DFT results

Calculations on AgS (P63/mmc) with r²SCAN yield a volume-normalised absorption cross-section of a small spherical particle in water over 400–700 nm of 8.2 μm²/μm³ and a volume-normalised absorption cross-section of a small spherical particle in water over 700–1350 nm of 23 μm²/μm³.

Calculations on Ba4SrLa3Te8 (R-3m) with r²SCAN+rVV10 yield a volume-normalised absorption cross-section of a small spherical particle in water over 400–700 nm of 3.1 μm²/μm³ and a volume-normalised absorption cross-section of a small spherical particle in water over 700–1350 nm of 20 μm²/μm³.

Calculations on ZnMn2Se4 (Fd-3m) with r²SCAN yield a volume-normalised absorption cross-section of a small spherical particle in water over 400–700 nm of 15 μm²/μm³ and a volume-normalised absorption cross-section of a small spherical particle in water over 700–1350 nm of 17 μm²/μm³.

With r²SCAN, we obtain for Pd2Zn (I4/mmm) a volume-normalised absorption cross-section of a small spherical particle in water over 400–700 nm of 23 μm²/μm³ and a volume-normalised absorption cross-section of a small spherical particle in water over 700–1350 nm of 5.5 μm²/μm³.

Calculations on Y2Cu3Ga5 (Ibam) with r²SCAN yield a volume-normalised absorption cross-section of a small spherical particle in water over 400–700 nm of 16 μm²/μm³ and a volume-normalised absorption cross-section of a small spherical particle in water over 700–1350 nm of 6.7 μm²/μm³.

With r²SCAN, we obtain for CaZrAu2Ga2 (P-6m2) a volume-normalised absorption cross-section of a small spherical particle in water over 400–700 nm of 12 μm²/μm³ and a volume-normalised absorption cross-section of a small spherical particle in water over 700–1350 nm of 4.3 μm²/μm³.

With r²SCAN, we obtain for LuPd2Si (Pnma) a volume-normalised absorption cross-section of a small spherical particle in water over 400–700 nm of 17 μm²/μm³ and a volume-normalised absorption cross-section of a small spherical particle in water over 700–1350 nm of 5.1 μm²/μm³.

Calculations on La2MgCu (P4/mmm) with r²SCAN yield a volume-normalised absorption cross-section of a small spherical particle in water over 400–700 nm of 22 μm²/μm³ and a volume-normalised absorption cross-section of a small spherical particle in water over 700–1350 nm of 5.7 μm²/μm³.

Calculations on ZrZnIn (Cmmm) with r²SCAN yield a volume-normalised absorption cross-section of a small spherical particle in water over 400–700 nm of 14 μm²/μm³ and a volume-normalised absorption cross-section of a small spherical particle in water over 700–1350 nm of 6.2 μm²/μm³.

Calculations on Zr2Ru6B (Fm-3m) with r²SCAN yield a volume-normalised absorption cross-section of a small spherical particle in water over 400–700 nm of 10 μm²/μm³ and a volume-normalised absorption cross-section of a small spherical particle in water over 700–1350 nm of 4.8 μm²/μm³.

With r²SCAN, we obtain for BaPdAuGaSn (P4/nmm) a volume-normalised absorption cross-section of a small spherical particle in water over 400–700 nm of 28 μm²/μm³ and a volume-normalised absorption cross-section of a small spherical particle in water over 700–1350 nm of 5.6 μm²/μm³.

With r²SCAN, we obtain for LaCuSb (P-6m2) a volume-normalised absorption cross-section of a small spherical particle in water over 400–700 nm of 13 μm²/μm³ and a volume-normalised absorption cross-section of a small spherical particle in water over 700–1350 nm of 2.9 μm²/μm³.

Calculations on Nb4ZnC2 (Cmcm) with r²SCAN yield a volume-normalised absorption cross-section of a small spherical particle in water over 400–700 nm of 13 μm²/μm³ and a volume-normalised absorption cross-section of a small spherical particle in water over 700–1350 nm of 5.1 μm²/μm³.

With r²SCAN, we obtain for V3GaN (Pm-3m) a volume-normalised absorption cross-section of a small spherical particle in water over 400–700 nm of 12 μm²/μm³ and a volume-normalised absorption cross-section of a small spherical particle in water over 700–1350 nm of 5.6 μm²/μm³.

With r²SCAN, we obtain for HfZrBiP (P63mc) a volume-normalised absorption cross-section of a small spherical particle in water over 400–700 nm of 12 μm²/μm³ and a volume-normalised absorption cross-section of a small spherical particle in water over 700–1350 nm of 5.6 μm²/μm³.

Calculations on Ca2MgScS4 (P2/m) with r²SCAN yield a volume-normalised absorption cross-section of a small spherical particle in water over 400–700 nm of 4.3 μm²/μm³ and a volume-normalised absorption cross-section of a small spherical particle in water over 700–1350 nm of 21 μm²/μm³.

Calculations on LaTaAsO (P4/nmm) with r²SCAN yield a volume-normalised absorption cross-section of a small spherical particle in water over 400–700 nm of 7.9 μm²/μm³ and a volume-normalised absorption cross-section of a small spherical particle in water over 700–1350 nm of 6.3 μm²/μm³.

Calculations on La2PdAu4Ga3 (P-4m2) with r²SCAN yield a volume-normalised absorption cross-section of a small spherical particle in water over 400–700 nm of 25 μm²/μm³ and a volume-normalised absorption cross-section of a small spherical particle in water over 700–1350 nm of 5.1 μm²/μm³.

With r²SCAN, we obtain for NbVMo2 (Pmma) a volume-normalised absorption cross-section of a small spherical particle in water over 400–700 nm of 11 μm²/μm³ and a volume-normalised absorption cross-section of a small spherical particle in water over 700–1350 nm of 3.7 μm²/μm³.

With r²SCAN, we obtain for LiPdGa2 (Fm-3m) a volume-normalised absorption cross-section of a small spherical particle in water over 400–700 nm of 14 μm²/μm³ and a volume-normalised absorption cross-section of a small spherical particle in water over 700–1350 nm of 5.9 μm²/μm³.

With r²SCAN, we obtain for Ag4Zn5Al2 (P2/m) a volume-normalised absorption cross-section of a small spherical particle in water over 400–700 nm of 9.7 μm²/μm³ and a volume-normalised absorption cross-section of a small spherical particle in water over 700–1350 nm of 2.6 μm²/μm³.

Calculations on Y3Pd3Ga (C2/m) with r²SCAN yield a volume-normalised absorption cross-section of a small spherical particle in water over 400–700 nm of 23 μm²/μm³ and a volume-normalised absorption cross-section of a small spherical particle in water over 700–1350 nm of 6.1 μm²/μm³.

With r²SCAN, we obtain for Y2FeB10 (Pbam) a volume-normalised absorption cross-section of a small spherical particle in water over 400–700 nm of 10 μm²/μm³ and a volume-normalised absorption cross-section of a small spherical particle in water over 700–1350 nm of 5.7 μm²/μm³.

Calculations on CaAl (Cmcm) with r²SCAN yield a volume-normalised absorption cross-section of a small spherical particle in water over 400–700 nm of 29 μm²/μm³ and a volume-normalised absorption cross-section of a small spherical particle in water over 700–1350 nm of 4.4 μm²/μm³.